Simulation summary

r²SCAN run on La3Pt2Si3 (Cmcm) finished: intraband plasma frequency = 2.17 eV, rms band velocity at the Fermi level = 3.43 ×10⁵ m/s, ρλ = 38.0 ×10⁻¹⁶ Ω m², minimum plasma frequency = 1.41 eV, maximum plasma frequency = 2.79 eV, resistivity–mean free path product along the best axis = 24.9 ×10⁻¹⁶ Ω m²
optB88-vdW run on Sc3Pd4Ag (R-3m), neutral Sc vacancy (14-fold site), 32-atom cell finished: N(E) within ~0.4 eV of EF = 0.580 states/eV per atom
SevenNet-0 (machine-learned potential) run on RbBrF2 (P63/mmc) finished: wavenumber of the lowest-lying optical phonon at the Brillouin zone centre (negative if imaginary) = 16.97 cm-1
r2SCAN with HSE06 band edges run on crystalline VWC2 on top of a-HfO2, with 4.5 O/nm² at the interface (remark: a learned potential made the glass; doubtful) finished: p-type Schottky barrier height = 3.951 eV
HSE06 run on Pt2Al (Pmma) finished: N(E) within ~0.4 eV of EF = 0.169 states/eV per atom
r²SCAN run on La2Rh3PdGa4 (P-4m2) finished: mean atoms-in-molecules (AIM) charge on La = 1.60 e, mean atoms-in-molecules (AIM) charge on Rh = -1.06 e, mean atoms-in-molecules (AIM) charge on Pd = -0.74 e, mean atoms-in-molecules (AIM) charge on Ga = 0.18 e
r2SCAN+rVV10 run on C18H16N4Pt (C2/c) finished: distance to the convex hull = 189 meV atom⁻¹, cohesive energy = 5.16 eV/atom, mass density = 2.13 g/cm³, E_form (SOC) = 0.006 eV/atom
r2SCAN+rVV10 run on TlAcS2 (R-3m) finished: calculated logarithmic volume derivative of the minimum direct bandgap = 2.10 eV, bulk modulus of elasticity = 42.2 GPa
r2SCAN+rVV10 with HSE06 band edges run on orthorhombic Pd3S(110) contact to tetragonal InGaSb2(112) [zincblende (110)] (remark: this method failed a lab check: a barrier's change between two metals on one substrate) finished: n-type Schottky barrier height = 0.25 eV, p-type Schottky barrier height = -0.13 eV
r2SCAN+rVV10 run on Pd2PtBi6 (P-31m) finished: shear modulus of elasticity = 25.1 GPa, Young's modulus E = 68.4 GPa, Poisson coefficient = 0.36, mass density = 11.5 g/cm³, bulk modulus of elasticity = 81.1 GPa, universal anisotropy factor AU = 1.8
r²SCAN run on Na6MgF8 (Fm-3m) finished: electron effective mass = 0.60 m₀
r²SCAN run on Mn3FeN3 (P63/mmc) finished: volume = 11.6 Å3/atom
r²SCAN run on CdZnTe2(001)–TaC interface finished: interfacial energy = 1.44 J m-2
r2SCAN+U+rVV10 run on Cs4FeO3 (P-1) finished: second-order elastic constant C24 = -2.0 GPa, second-order elastic constant C25 = -1.9 GPa, second-order elastic constant C26 = -2.3 GPa, second-order elastic constant C34 = -1.7 GPa, second-order elastic constant C35 = -0.4 GPa, second-order elastic constant C36 = -1.4 GPa
r2SCAN+rVV10 run on C14H14Cl2Sn (C2/c) finished: 3p-projected electron count per Cl site in the occupied bands = 5.5, occupied Cl 3p band centre relative to the VBM = -2.76 eV
r2SCAN+D3(BJ) run on HfZr2S6 (P-31m), ultrathin sheet, 2-layer stack finished: surface EA = 5.25 eV
r2SCAN with HSE06 band edges run on KZn4P3 (R-3m), P-on-Zn antisite (P_{Zn}), Wyckoff site 6c, atomic coordinates 0, 0, 0.41 (remark: further charges may be stable) finished: 0–0 transition energy for electron capture starting from charge state +3 = 0.93 eV, reorganisation energy λ for electron capture by a centre of charge +3 = 0.37 eV, mean phonon energy ħω for electron capture at q = +3 = 24 meV, Huang–Rhys factor S (lower bound, electron capture, q = +3) = 15.6, classical electron capture barrier for charge state +3 = 0.21 eV, peak emission energy Eem for electron capture at charge +3 (if radiative) = 0.56 eV
r²SCAN run on Na2AsS3 (C2/m) finished: distance to the convex hull = 11 meV atom⁻¹, cohesive energy = 3.16 eV/atom, mass density = 2.51 g/cm³
r2SCAN + spin-orbit coupling run on BaSiTe3 (P-1) (remark: The undoped crystal's own electrons and holes change the coefficient by 10 μV/K or more up to 10¹⁸ per cm³ at 900 K, and the second set's often at heavier doping and lower temperature too. Those values hang on the gap, and on giving electrons and holes the same relaxation time. r2SCAN usually makes a gap too narrow. HSE06 gives these bands a gap of 1.43 eV) finished: intrinsic conductivity per unit relaxation time (σ/τ) at T = 600 K = 0.00020 ×10¹⁸ per Ω m s, intrinsic conductivity per unit relaxation time (σ/τ) at T = 900 K = 0.013 ×10¹⁸ per Ω m s
r2SCAN+U shifted to the HSE06 gap run on KBaMoF6 (P-31c) finished: direct absorption onset at α = 1 μm⁻¹ = 6.09 eV, calculated E_onset − Eg = 1.96 eV, direct absorption onset at α = 10 μm⁻¹ = 8.08 eV, direct-transition absorption coefficient α(589 nm) = 0.00 per μm, photovoltaic efficiency limit of a 0.5 μm film from direct optical transitions = 0.0 %
r²SCAN run on ordered Sr0.5Ca1.5Ge (Pmc21) finished: largest longitudinal component of the piezoelectric stress tensor in any direction = 0.36 C/m², maximum longitudinal piezoelectric coefficient d33* = 6.9 pC/N, maximum shear piezoelectric charge constant = 11.4 pC/N, absolute hydrostatic piezoelectric constant dh = 1.7 pC/N, largest longitudinal piezoelectric voltage constant = 29.2 mV m/N, maximum thickness-mode electromechanical coupling coefficient k_t² = 0.7 %
HSE06 run on Cs2LiScCl6 (R-3m) finished: calculated smallest direct band-gap energy Eg,dir = 5.41 eV, calculated fundamental gap including spin–orbit effects = 5.40 eV
HSE06 + spin-orbit coupling run on CaGa2Se2S2 (Cccm), holes finished: (PF/τ)_max (300 K) = 8.7 ×10¹⁰ W/(m K² s), (PF/τ)_max (600 K) = 21 ×10¹⁰ W/(m K² s), (PF/τ)_max (900 K) = 34 ×10¹⁰ W/(m K² s)
r²SCAN run on Na2PmYS4 (P2/m) finished: me* along b = 0.53 m₀, conduction-band effective mass along a = 0.55 m₀, electron effective mass perpendicular to the ab plane = 0.77 m₀